- Na4Cu2PSb (#38): PBEsol conventional cell volume 345.4 Å³, number of atoms in the cell 16
- Zr6FeSb2 (#189): MACE-MPA-0 (machine-learned potential) unit cell volume (Z = 1) 191.2 Å³
- CO2 (#180): r2SCAN unit-cell volume (Z = 3) 72.20 Å³
- Mn4Co3NiAl4Si4 (#215): PET-OMat-S (machine-learned potential) volume of the unit cell (16 atoms) 179.2 Å³, volume per atom 11.20 Å³
- ScVSi2 (#51): MACE-MPA-0 (machine-learned potential) unit cell volume 119.5 Å³, number of formula units Z 2
- Na2Co2B2O7 (#163): PBE+U cell volume (Z = 2) 334.1 Å³
- Zr3TiSe8 (#166): HSE06+D3 unit-cell volume (hexagonal axes) 931.9 Å³, number of formula units Z 3, volume per atom 25.89 Å³
- CeBeH5 (#44): r2SCAN volume of the unit cell (14 atoms) 114.4 Å³
- HfP2 (#191): MACE-MPA-0 (machine-learned potential) unit-cell volume (3 atoms) 49.97 Å³, volume per atom 16.66 Å³
- RbNaSe (#129): PBEsol conventional cell volume 182.3 Å³, number of atoms in the cell 6
- AsTaO4 (#65): PBEsol volume of the unit cell 144.2 Å³, number of formula units Z 2, volume per atom 12.02 Å³
- Cs2CdHgH6 (#225): PBE volume of the conventional unit cell 651.8 Å³, number of formula units Z 4
- ScAlN2 (#12): MACE-MPA-0 (machine-learned potential) unit cell volume 161.8 Å³, number of formula units Z 4, volume per atom 10.11 Å³
- Ta2PtPd4 (C2/m): r2SCAN unit cell volume 216.8 Å³, number of formula units Z 2
- RhBe3 (#223): r2SCAN volume of the conventional unit cell (8 atoms) 77.84 Å³
- In2Al2N3As (#160): PBEsol+SOC unit-cell volume (hexagonal axes) 368.3 Å³, number of atoms in the cell 24
- HgTlF6 (#2): rVV10 volume of the unit cell 125.9 Å³, number of formula units Z 1
- cubic Laves phase SrAl2: PBEsol cell volume V (Z = 8) 551.5 Å³
- MgPd2Zn (#225): rMS-RPBEl cell volume 237.3 Å³, number of formula units Z 4
- Ba2Ir2CoRhB4 (C222): HSE06 unit cell volume 340.2 Å³, number of atoms in the cell 20, volume per atom 17.01 Å³
- CsCl-type OsSi: r²SCAN+rVV10 cell volume (2 atoms) 25.16 Å³
- K2CdSnS3Se (#8): PET-MAD-S 1.6 (machine-learned potential) volume of the unit cell 463.4 Å³, number of atoms in the cell 16, volume per atom 28.97 Å³
- K2CuAuCl6 (#87): HSEsol volume of the conventional unit cell (20 atoms) 508.8 Å³, volume per atom 25.44 Å³
- SrTl2O2 (#166): rVV10 unit cell volume (hexagonal axes) 320.3 Å³, number of atoms in the cell 15
- La8Al2Ge (C2/m): PET-OMAD-S (machine-learned potential) unit cell volume 637.8 Å³, number of atoms in the cell 22, volume per atom 28.99 Å³
- Zr2Ta2SiGe (#74): r2SCAN volume of the unit cell 441.9 Å³, number of formula units Z 4
- Mg2SeS (P-4m2): r²SCAN+rVV10 cell volume 96.88 Å³, number of atoms in the cell 4, volume per atom 24.22 Å³
- NbAl4 (#87): mBEEF cell volume (Z = 2) 159.1 Å³
- Na3Tl3Ga2N6 (#174): SevenNet-l3i5 (machine-learned potential) conventional cell volume (14 atoms) 226.8 Å³
- Sc5Ag4Cd (P4/mmm): PBEsol unit cell volume 197.3 Å³, number of formula units Z 1
- HfPdGe (P63mc): r2SCAN cell volume V (6 atoms) 104.6 Å³
- CsCu2Cl3 (#63): r2SCAN unit cell volume (24 atoms) 635.3 Å³